The (010) surface of AgMgGaSe3 (Cm) was studied in r2SCAN+rVV10, where its surface ionization potential equals 5.86 eV.

Within DFT-PBEsol, rhombohedral HgGa4Bi4Se (R3m) is found to have a minimum optical phonon frequency ω_min at the Γ point (imaginary modes negative) of 19.40 1/cm and an in-plane (⊥ c) lattice thermal conductivity at 300 K of 2.919 W m⁻¹ K⁻¹.